{"compound": "Pr3Ni4As4", "space_group": "Immm", "method": "r2SCAN", "volume of the unit cell [Å³]": 405.5, "number of formula units Z": 2}
{"compound": "4H-Si", "method": "GFN1-xTB (tight binding)", "cell volume (8 atoms) [Å³]": 176.0, "volume per atom [Å³]": 22.00}
{"compound": "MgRh2B2", "space_group": "Fddd", "method": "r2SCAN", "unit cell volume [Å³]": 534.0, "number of atoms in the cell": 40}
{"compound": "Ta3WMo4", "space_group": "P4/mmm", "method": "r2SCAN", "unit cell volume [Å³]": 131.2, "number of formula units Z": 1}
{"compound": "Ta2Pt9In", "space_group": "P4/mmm", "method": "r2SCAN", "unit cell volume (Z = 1) [Å³]": 190.2}
{"compound": "Sc4NiCu2Ag", "space_group": "R-3m", "method": "r2SCAN", "conventional cell volume (hexagonal axes, 24 atoms) [Å³]": 416.2, "volume per atom [Å³]": 17.34}
{"compound": "MgCdSi2Sb2P2", "space_group": "C2", "method": "PBEsol+D3(BJ)", "unit-cell volume [Å³]": 384.7, "number of formula units Z": 2, "volume per atom [Å³]": 24.05}
{"compound": "KVCl6", "space_group": "F-43m", "method": "LDA", "conventional cell volume (Z = 4) [Å³]": 787.5}
{"compound": "Rb2MnI5Br", "space_group": "I4mm", "method": "r2SCAN", "unit cell volume (18 atoms) [Å³]": 704.4}
{"compound": "PdS", "space_group": "P42/mmc", "method": "PET-OMAD-S (machine-learned potential)", "volume of the unit cell [Å³]": 73.39, "number of formula units Z": 2}
{"compound": "Mn4HgS4Te", "space_group": "Cm", "method": "PBEsol", "unit cell volume [Å³]": 463.7, "number of atoms in the cell": 20, "volume per atom [Å³]": 23.18}
{"compound": "GeSi3", "space_group": "Cc", "method": "r2SCAN", "unit-cell volume (16 atoms) [Å³]": 303.2}
{"compound": "LaAgO3", "space_group": "Pm-3m", "method": "MACE-MPA-0 (machine-learned potential)", "unit cell volume (Z = 1) [Å³]": 68.38}
{"compound": "Hf2MoTiO8", "space_group": "P-4m2", "method": "PBEsol", "volume of the conventional unit cell [Å³]": 122.6, "number of atoms in the cell": 12}
{"compound": "PdPtSi2", "space_group": "Pmc21", "method": "SevenNet-l3i5 (machine-learned potential)", "unit cell volume (8 atoms) [Å³]": 122.3}
{"compound": "Ge2SiN4", "space_group": "P21/m", "method": "PET-MAD-S 1.6 (machine-learned potential)", "unit-cell volume [Å³]": 162.8, "number of atoms in the cell": 14, "volume per atom [Å³]": 11.63}
{"compound": "Re2OsC", "space_group": "P-3m1", "method": "r2SCAN", "cell volume (Z = 2) [Å³]": 97.28, "volume per atom [Å³]": 12.16}
{"compound": "Ta4VMn5", "space_group": "P4/mmm", "method": "r2SCAN+rVV10", "unit cell volume [Å³]": 135.4, "number of atoms in the cell": 10}
{"compound": "SrP3", "space_group": "C2/m", "method": "r2SCAN+rVV10", "unit cell volume (Z = 8) [Å³]": 706.2}
{"compound": "AlCo2Ga", "space_group": "Fm-3m", "method": "SOGGA", "unit cell volume [Å³]": 180.1, "number of formula units Z": 4}
{"compound": "rock-salt BaTe", "space_group": "Fm-3m", "method": "HSE06", "unit cell volume (8 atoms) [Å³]": 350.0}
{"compound": "YCoC2", "space_group": "Amm2", "method": "PBE", "cell volume V (Z = 2) [Å³]": 96.48, "volume per atom [Å³]": 12.06}
{"compound": "Li2Sr2CTe", "space_group": "Pmn21", "method": "PBEsol", "conventional cell volume [Å³]": 261.0, "number of atoms in the cell": 12}
{"compound": "ZrSiO4", "space_group": "P-6m2", "method": "WC", "volume of the conventional unit cell [Å³]": 279.8, "number of atoms in the cell": 12, "volume per atom [Å³]": 23.32}